Simulation summary

Sn2MgCaS4 [R3m] | r2SCAN+rVV10 | unit-cell volume (hexagonal axes) 536.2 Å³ | number of formula units Z 3
PtBa2O2F2 [I4/mmm] | r²SCAN | unit cell volume 243.4 Å³ | number of formula units Z 2 | volume per atom 17.38 Å³
NbTiSi4 [Amm2] | PET-OMat-S (machine-learned potential) | unit cell volume 176.7 Å³ | number of atoms in the cell 12 | volume per atom 14.73 Å³
AlBaGeH [P3m1] | PBE+D3(BJ) | unit-cell volume 83.51 Å³ | number of formula units Z 1